Task: estimate the r2SCAN+rVV10 result for MnSe5 [P2/m].
Answer: volume 22.6 A^3/atom

Task: estimate the r2SCAN meta-GGA result for orthorhombic Pt$_{5}$Ag$_{3}$ [Amm2, No. 38].
Answer: elastic modulus c$_{11}$ 328 GPa, elastic modulus c$_{12}$ 163 GPa, elastic modulus c$_{13}$ 129 GPa, elastic modulus c$_{22}$ 245 GPa, elastic modulus c$_{23}$ 176 GPa and elastic modulus c$_{33}$ 250 GPa

Q: What does PBEsol+DMFT give for IrRu5 [Cmmm]?
A: The maximum long-time d-shell magnetic moment in the paramagnetic phase is 0.124 μB, the largest instantaneous d-electron local moment is 1.586 μB and the quasiparticle mass enhancement is 1.181.

Task: estimate the r2SCAN-L result for W3Si2 [P4/mbm] (+2% biaxial strain in the (001) plane).
Answer: electronic DOS in a window of about ±0.2 eV centered on the Fermi energy 0.529 states/eV per atom

Q: What does r2SCAN meta-GGA give for P incorporated on the N sublattice ($\mathrm{P_{N}}$) (site 4 of 4) in monoclinic Ta$_{3}$Nb$_{5}$C$_{4}$N$_{4}$ [Cm, No. 8] (1 of 12 replaced)?
A: The cell parameter a is 10.09 Å, the b-axis lattice constant is 4.450 Å, the c is 8.960 Å, the average distance from the dopant site to its 6 nearest neighbors is 2.440 Å and the change in average atomic volume is 2.322 %.

Task: estimate the r2SCAN meta-GGA result for cubic TaO (tantalum monoxide) [Pm-3m, No. 221].
Answer: phonon band centre 307 cm⁻¹, Debye temperature from the mean phonon frequency 590 K, widest gap in the phonon density of states 116 cm⁻¹, zero-point vibrational energy 57.2 meV/atom and isochoric specific heat capacity (298 K) 0.204 kJ/(kg K)

Q: What does r2SCAN meta-GGA give for hexagonal ScCo$_{2}$Ga$_{3}$ [P6/mmm, No. 191]?
A: The Sc-3d N(E$_{F}$) per eV per Sc atom is 0.68, the Co-3d N(E$_{F}$) per eV per Co atom is 1.19, the Ga-4s N(E$_{F}$) per eV per Ga atom is 0.011 and the Ga-4p N(E$_{F}$) per eV per Ga atom is 0.21.

Task: estimate the r2SCAN meta-GGA result for monoclinic Mn$_{2}$SeTe [Cm, No. 8].
Answer: m$_{h}$* (harmonic average over directions) 0.714 m_0 and maximum atom-resolved spin moment 4.437 μB

Task: estimate the r2SCAN meta-GGA result for hexagonal Sc$_{4}$GeC$_{2}$S [P-6m2, No. 187].
Answer: σ$_{abs}$/V for a small spherical nanoparticle in water at λ = 400–700 nm 17 μm²/μm³ and σ$_{abs}$/V for a small spherical nanoparticle in water at λ = 700–1350 nm 4.1 μm²/μm³

Task: estimate the r2SCAN meta-GGA result for monoclinic YBiO$_{2}$Se [P2$_{1}$/m, No. 11].
Answer: shear modulus μ 30.5 GPa, Young's modulus E 81.9 GPa, Poisson's coefficient ν 0.34, calculated density 7.02 g/cm3, bulk modulus (K) 86.3 GPa and elastic anisotropy index Aᵁ 3.9

Q: What does r2SCAN meta-GGA give for Ba5Ge3F [I4/mcm]?
A: The E$_{form}$ is -1.25 eV per atom.

Task: estimate the r2SCAN meta-GGA result for Y2NiRh [P21/m].
Answer: principal EFG component V$_{zz}$ at the Ni site 3.42 ×10²¹ V/m², η of the EFG at Ni 0.23, absolute value of eQV_zz/h at the nickel nucleus 13.4 MHz, frequency of the uppermost Ni NQR line 6.75 MHz, principal EFG component V$_{zz}$ at the Rh site 4.95 ×10²¹ V/m² and η of the EFG at Rh 0.41

Q: What does r2SCAN+rVV10 give for monoclinic Th$_{4}$AsSe$_{2}$S [P2/m, No. 10]?
A: The shortest Th–S bond length is 2.86 Å, the shortest Th–As bond length is 2.93 Å and the shortest Th–Se bond length is 2.96 Å.

Task: estimate the HSE06+D3 result for tetragonal CuAlSiTe$_{4}$ [I-4, No. 82].
Answer: theoretical E$_{g}$^dir 2.12 eV, theoretical SOC-corrected band gap 1.11 eV, calculated density 5.49 g/cm3 and formation energy ΔE$_{cp}$ relative to the most competing phases 3 meV/atom
Experimentally, CuAlSiTe4 (tetragonal) has a density of 4.86 g/cm³ (calculated from X-ray cell).

Q: What does DFT (PBEsol) give for monoclinic AuCu$_{2}$Sn$_{4}$ [C2/m, No. 12]?
A: The Debye temperature from elastic constants is 199.3 K.

Task: estimate the r2SCAN+U result for monoclinic Mn$_{2}$O(PO$_{4}$) [C2/c, No. 15].
Answer: net magnetization 0.00 Bohr magnetons per atom

Task: estimate the r2SCAN meta-GGA result for tetragonal ZnAl$_{2}$Se$_{4}$ (zinc aluminum selenide) [I-4, No. 82] (at a temperature of 600 K).
Answer: 100 × F$_{cubic}$/F$_{harmonic}$ at classical thermal displacements 25, percentage contribution of four-phonon processes to the scattering of heat-carrying phonons 14 and percentage contribution of tunneling to thermal conductivity 2

Task: estimate the r2SCAN+U result for monoclinic SrCa$_{7}$Mn$_{7}$TiO$_{22}$ [Cm, No. 8].
Answer: mean Sr Bader volume 15.5 Å³, mean Ca Bader volume 11.6 Å³, mean Mn Bader volume 8.0 Å³, mean Ti Bader volume 7.7 Å³ and mean O Bader volume 12.4 Å³

Q: What does HSE06 hybrid DFT give for PtFe4Ni3 [C2] (+4.5% uniaxial strain along [100])?
A: The theoretical E$_{g}$ is 0.00 eV.

Task: estimate the r2SCAN meta-GGA result for tetragonal Zr$_{5}$Co$_{2}$Cu [I4/mcm, No. 140].
Answer: Zr 4d orbital occupancy per atom 3.2, band center ε_4d − E$_{F}$ of occupied Zr states -1.98 eV, Co 3d orbital occupancy per atom 7.8, band center ε_3d − E$_{F}$ of occupied Co states -2.18 eV, Cu 3d orbital occupancy per atom 9.6 and band center ε_3d − E$_{F}$ of occupied Cu states -3.47 eV

Task: estimate the r2SCAN with HSE06 band edges result for an interstitial Fe atom ($\mathrm{Fe_{i}}$) in orthorhombic Si$_{2}$(CN$_{2}$)N$_{2}$ [Aea2, No. 41] (equilibrated with the crystal's decomposition phases).
Answer: E$_{f}$(q = +3, E$_{F}$ = E$_{VBM}$) -1.33 eV, E$_{f}$(q = +2, E$_{F}$ = E$_{VBM}$) -1.75 eV, E$_{f}$(q = +1, E$_{F}$ = E$_{VBM}$) 0.14 eV, E$_{f}$(q = 0, E$_{F}$ = E$_{VBM}$) 3.23 eV, E$_{f}$(q = -1, E$_{F}$ = E$_{VBM}$) 6.78 eV and E$_{f}$(q = -2, E$_{F}$ = E$_{VBM}$) 11.23 eV

Task: estimate the r2SCAN with HSE06 band edges result for Nb$_{3}$Ir on β-Ga$_{2}$O$_{3}$(001) (remark: this method failed its lab check).
Answer: electron injection barrier 0.06 eV and hole injection barrier 4.13 eV

Q: What does r2SCAN meta-GGA give for Cu2(PO4)(OH) [P21/c] (at 300 K)?
A: The median heat-carrier speed is 1.9 km s⁻¹.

Task: estimate the r2SCAN meta-GGA result for tetragonal Y2RuF2 [I4/mmm, tetragonal].
Answer: principal EFG component V$_{zz}$ at the Y site -7.70 ×10²¹ V/m², η of the EFG at Y 0.00, principal EFG component V$_{zz}$ at the Ru site 11.9 ×10²¹ V/m², η of the EFG at Ru 0.00, absolute value of eQV_zz/h at the ruthenium nucleus 132 MHz and frequency of the uppermost Ru NQR line 39.6 MHz